{"formula": "layered antiperovskite Li₇O₂Br₃", "sg": "I4/mmm", "xc": "MACE-MPA-0 (machine-learned potential)", "volume of the conventional unit cell [Å³]": 347.2, "number of formula units Z": 2, "volume per atom [Å³]": 14.47}
{"formula": "PtCu6", "sg": "I4/mmm", "xc": "r2SCAN meta-GGA", "volume of the conventional unit cell [Å³]": 168.9, "number of atoms in the cell": 14}
{"formula": "NiRh₂Fe", "sg": "P6̄m2", "xc": "PET-OMat-S (machine-learned potential)", "volume of the conventional unit cell [Å³]": 50.12, "number of formula units Z": 1}
{"formula": "S (elemental sulfur)", "sg": "P4/mmm", "xc": "DFT (PBE)", "cell volume (1 atom) [Å³]": 17.24}
{"formula": "α-bismuth orthotantalate", "xc": "HSE06 hybrid DFT", "volume of the unit cell [Å³]": 333.4, "number of atoms in the cell": 24}
{"formula": "Al₃P₂As", "sg": "I4̄m2", "xc": "GFN1-xTB (tight binding)", "volume of the unit cell [Å³]": 257.6, "number of atoms in the cell": 12}
{"formula": "alpha-titanium", "xc": "SCAN", "volume of the unit cell [Å³]": 34.38, "number of atoms in the cell": 2}
{"formula": "LiNbO3-type magnesium titanium trioxide", "xc": "r²SCAN+D3(BJ)", "volume of the unit cell (hexagonal axes, 30 atoms) [Å³]": 302.3, "volume per atom [Å³]": 10.08}
{"formula": "Rh₂Sc₃Mg₃", "sg": "P6̄2m", "xc": "optB88-vdW", "volume of the unit cell (Z = 1) [Å³]": 157.8, "volume per atom [Å³]": 19.73}
{"formula": "Sc₃AuO₆", "sg": "P1̄", "xc": "HSE06 hybrid DFT", "unit cell volume (10 atoms) [Å³]": 114.1}
{"formula": "Al₄Ga₃LiCa₂", "sg": "P4̄m2", "xc": "PET-OMat-S (machine-learned potential)", "conventional cell volume [Å³]": 203.4, "number of formula units Z": 1}
{"formula": "SiAsH", "sg": "P3m1", "xc": "r²SCAN+rVV10", "unit cell volume (3 atoms) [Å³]": 57.83}
{"formula": "AlCuSeTe", "sg": "R3m", "xc": "DFT (PBEsol)", "volume of the conventional unit cell (hexagonal axes) [Å³]": 292.8, "number of formula units Z": 3}
{"formula": "Zn₂Ca₃SrAs₄", "sg": "Amm2", "xc": "DFT (PBEsol)", "volume of the conventional unit cell [Å³]": 563.3, "number of atoms in the cell": 20}
{"formula": "Al₃Os₄Si", "sg": "P4/mmm", "xc": "PET-OMat-S (machine-learned potential)", "cell volume [Å³]": 108.2, "number of formula units Z": 1}
{"formula": "C₂₁H₁₅BrO", "sg": "P1̄", "xc": "r²SCAN+rVV10", "cell volume V (Z = 2) [Å³]": 762.3}
{"formula": "Lu2S3", "sg": "Pnma", "xc": "r2SCAN meta-GGA", "unit-cell volume (Z = 4) [Å³]": 407.6}
{"formula": "HgK₂O₂", "sg": "I4/mmm", "xc": "r²SCAN+rVV10", "unit cell volume [Å³]": 206.6, "number of atoms in the cell": 10, "volume per atom [Å³]": 20.66}
{"formula": "TiPtCu2", "sg": "I4/mmm", "xc": "OFR2", "volume of the unit cell [Å³]": 106.4, "number of formula units Z": 2, "volume per atom [Å³]": 13.30}
{"formula": "Sc₆TeO₁₂", "sg": "R3̄", "xc": "CHGNet 0.3.0 (machine-learned potential)", "conventional cell volume (hexagonal axes, Z = 3) [Å³]": 665.2}
{"formula": "Ag", "sg": "Im-3m", "xc": "DFT (PBE)", "unit cell volume [Å³]": 35.98, "number of atoms in the cell": 2}
{"formula": "double perovskite Ca2FeWO6", "sg": "P21/c", "xc": "r²SCANh", "unit cell volume [Å³]": 233.0, "number of formula units Z": 2}
{"formula": "BiPt₄La₄Sb₃", "sg": "P4̄3m", "xc": "DFT (PBEsol)", "unit cell volume (12 atoms) [Å³]": 313.0}
{"formula": "MoW₂Ta₃", "sg": "P2/m", "xc": "r2SCAN meta-GGA", "volume of the conventional unit cell (Z = 1) [Å³]": 100.7}
{"formula": "WTa₂CN₂", "sg": "Pm", "xc": "MS-PBEl", "unit cell volume [Å³]": 67.94, "number of formula units Z": 1}
{"formula": "AlFe₈Ti₃", "sg": "P3m1", "xc": "r2SCAN meta-GGA", "unit cell volume [Å³]": 156.8, "number of atoms in the cell": 12}
{"formula": "Sn2PtSe6", "sg": "P-3m1", "xc": "rVV10", "unit-cell volume (Z = 1) [Å³]": 225.8}
{"formula": "CaAl₄O₇ (monocalcium dialuminate)", "sg": "C2/c", "xc": "DFT (PBEsol)", "volume of the unit cell [Å³]": 597.6, "number of formula units Z": 4}
{"formula": "Al₂GaInN₃As", "sg": "Cm", "xc": "r2SCAN meta-GGA", "cell volume V [Å³]": 227.2, "number of atoms in the cell": 16}
{"formula": "molybdic anhydride-II", "sg": "P2₁/m", "xc": "optB88-vdW", "unit cell volume (Z = 2) [Å³]": 100.8}
{"formula": "Ni₂CaAs₂", "sg": "P3̄m1", "xc": "AM05", "cell volume (5 atoms) [Å³]": 87.66}
{"formula": "TaMnFeSi", "sg": "F-43m", "xc": "r2SCAN meta-GGA", "conventional cell volume [Å³]": 194.4, "number of formula units Z": 4, "volume per atom [Å³]": 12.15}